Simulation summary

formula	symmetry	theory	remark	result	experiment
VC7S2	P3, No. 143	DFT (r2SCAN)	-	density 2.65 g/cm³; energy above competing phases 6 meV/atom; cohesive energy 6.70 eV/atom; states at Fermi level 0.13 per eV per atom	-
trigonal Se	-	r²SCAN+D3(BJ)	-	density 4.855 g/cm³	density 4.79 g/cm³ (α, blue, hexagonal, 293 K)
PdBiTeO6	P-31c, No. 163	DFT (r2SCAN)	-	density 7.42 g/cm³	-
Y2Ge3Te6	C2/m	r²SCAN+rVV10	-	density 5.70 g/cm³; energy above competing phases 81 meV/atom; cohesive energy 3.97 eV/atom	-
amorphous Si80Al20 oxide	-	r²SCAN+rVV10	a learned potential made the glass	density 2.31 g/cm³	-
Cu3Ga3Te4Se2	C2	DFT (r2SCAN)	-	density 5.82 g/cm³; energy above competing phases 17 meV/atom; cohesive energy 3.26 eV/atom	-
Mo2MgCN2	R-3m, No. 166	DFT (r2SCAN)	-	density 7.21 g/cm³; energy above competing phases 57 meV/atom; cohesive energy 5.73 eV/atom; states at Fermi level 0.23 per eV per atom	-
Hg3Mg3Se5Te	P3m1, No. 156	DFT (r2SCAN)	-	density 5.736 g/cm³; mean distance to the nearest neighbour 2.630 Å; lattice constant a 4.349 Å; lattice constant c 21.16 Å; mean distance from the Hg site to its 4 nearest neighbours 2.715 Å	-
PbCO3	P3_221, No. 154	rev-vdW-DF2	-	density 6.21 g/cm³; energy above competing phases 33 meV/atom	PbCO3 (cerussite, Pnma): density 6.6 g/cm³ (specific gravity)
AlGa4Mg2Ba	R-3m, No. 166	DFT (r2SCAN)	elastically unstable	density 4.51 g/cm³	-
ScMg2AgSe4	Cmmm, No. 65	r²SCAN+rVV10	-	density 5.10 g/cm³; energy above competing phases 29 meV/atom; cohesive energy 4.08 eV/atom	-
SnCoMgCaS4	P2_1/m, No. 11	DFT (r2SCAN)	-	density 3.35 g/cm³; energy above competing phases 118 meV/atom; cohesive energy 4.12 eV/atom	-
PdVTi2	P4/mmm, No. 123	DFT (r2SCAN)	-	density 6.84 g/cm³; energy above competing phases 0 meV/atom; cohesive energy 4.88 eV/atom; states at Fermi level 0.84 per eV per atom	-
CsNa2VS4	I-42m	DFT (r2SCAN)	-	density 2.63 g/cm³; energy above competing phases 41 meV/atom; cohesive energy 3.69 eV/atom	-
Mo2Ru2Nb3	R-3m, No. 166	DFT (r2SCAN)	-	density 10.03 g/cm³; mean distance to the nearest neighbour 2.721 Å; lattice constant a 4.449 Å; lattice constant c 19.49 Å; mean distance from the Ru site to its 14 nearest neighbours 2.930 Å	-
non-crystalline In0.6Al0.4O1.5	-	r²SCAN+rVV10	a learned potential made the glass	density 5.531 g/cm³; Young's modulus 117.360 GPa; mean coordination of the cations 5.125; mean bond length 2.031 Å; formation energy -2.350 eV/atom	-